Simulation summary

formula & symmetry & method & field gradient Vzz (B) [×10²¹ V/m²] & quadrupole coupling size (B) [MHz] & highest NQR line (B) [MHz] \\
\hline
Rh$_3$PtB & #12 & DFT (r2SCAN) & -0.05 & 0.048 & 0.024 \\